First-principles data

AuPaO4 (space group I4/mcm) by r2SCAN meta-GGA => volume of the conventional unit cell 307.0 Å³, number of atoms in the cell 24
InGaMgO4 (space group R3m) by DFT (PBEsol) => volume of the conventional unit cell (hexagonal axes, Z = 3) 245.0 Å³
Heusler Ni2FeSi by DFT (PBE) => volume of the conventional unit cell (Z = 4) 180.4 Å³
Ag2OF (space group Cmcm) by r2SCAN meta-GGA => volume of the conventional unit cell 458.6 Å³, number of formula units Z 8
YMn2Si2 (space group Fmmm) by DFT (PBEsol) => volume of the conventional unit cell (20 atoms) 302.3 Å³
RhCo (space group Pm-3m) by DFT (PBE) => volume of the conventional unit cell (Z = 1) 26.14 Å³
Ca3YAl8 (space group R3m) by r2SCAN meta-GGA => volume of the conventional unit cell (hexagonal axes, 36 atoms) 751.7 Å³
LaIrO3 (space group Pnma) by r2SCAN meta-GGA => volume of the conventional unit cell (Z = 4) 254.6 Å³
Sn3Pb2SeTe4 (space group C2/m) by r2SCAN meta-GGA => volume of the conventional unit cell 644.9 Å³, number of formula units Z 2
InAl4P4As (space group R3m) by DFT (PBEsol) => volume of the conventional unit cell (hexagonal axes) 655.5 Å³, number of formula units Z 3
dibismuth tritelluride (space group C2/m) by r2SCAN+rVV10 => volume of the conventional unit cell (20 atoms) 692.8 Å³
ScGa2 (space group P21/m) by HSE06 hybrid DFT => volume of the conventional unit cell (6 atoms) 111.1 Å³, volume per atom 18.52 Å³
GeHf5N8 (space group Pm) by MACE-MPA-0 (machine-learned potential) => volume of the conventional unit cell 213.9 Å³, number of formula units Z 1
TaTi2Ni3Al18 (space group C2) by DFT (PBEsol) => volume of the conventional unit cell (Z = 2) 710.8 Å³
quaternary Heusler VFeCoAl (space group F-43m) by SevenNet-0 (machine-learned potential) => volume of the conventional unit cell (Z = 4) 188.3 Å³
Sc3Ru2Ga (space group P4/mmm) by HSE06 hybrid DFT => volume of the conventional unit cell (Z = 1) 102.8 Å³, volume per atom 17.13 Å³
Ti3Ga (space group I4/mmm) by PET-OMat-S (machine-learned potential) => volume of the conventional unit cell 131.4 Å³, number of formula units Z 2
CuSO4·5H2O (space group P-1) by PBE0 => volume of the conventional unit cell (Z = 2) 371.7 Å³
Nb2Ta3Mo4 (space group P-3m1) by r2SCAN meta-GGA => volume of the conventional unit cell (9 atoms) 151.1 Å³, volume per atom 16.79 Å³
Zr2Al3C4 (space group P63/mmc) by DFT (PBE) => volume of the conventional unit cell 217.7 Å³, number of atoms in the cell 18, volume per atom 12.09 Å³
cadmium(II) telluride (space group P63/mmc) by revPBE+D3(BJ) => volume of the conventional unit cell 107.8 Å³, number of formula units Z 2, volume per atom 26.95 Å³
Co3Pt2PdNi6 (space group Pmm2) by DFT (PBEsol) => volume of the conventional unit cell (12 atoms) 139.7 Å³, volume per atom 11.64 Å³
Be3HgMg2Te6 (space group Cm) by MACE-MPA-0 (machine-learned potential) => volume of the conventional unit cell (Z = 2) 689.7 Å³
SrCu2SiAs (space group I4mm) by PET-OMAD-S (machine-learned potential) => volume of the conventional unit cell 173.7 Å³, number of atoms in the cell 10
Ca2Ir4InSi3 (space group P-4m2) by HSE06 hybrid DFT => volume of the conventional unit cell 176.2 Å³, number of formula units Z 1
BiSF (space group P63mc) by DFT-LDA => volume of the conventional unit cell (6 atoms) 124.5 Å³
caesium-I by r2SCAN meta-GGA => volume of the conventional unit cell (2 atoms) 246.4 Å³, volume per atom 123.2 Å³
zinc blende germanium carbide (space group F-43m) by RPBE => volume of the conventional unit cell 101.3 Å³, number of formula units Z 4, volume per atom 12.66 Å³
GdBiV2O8 (space group I-4m2) by HSE06 hybrid DFT => volume of the conventional unit cell (24 atoms) 336.2 Å³
Sc2Ni2Te (space group P-6m2) by PET-OMat-S (machine-learned potential) => volume of the conventional unit cell (Z = 1) 97.74 Å³, volume per atom 19.55 Å³
Ag4HgF12 (space group Immm) by r2SCAN meta-GGA => volume of the conventional unit cell (34 atoms) 551.8 Å³
NbCoCu4 (space group F-43m) by DFT (PBEsol) => volume of the conventional unit cell (Z = 4) 290.8 Å³, volume per atom 12.12 Å³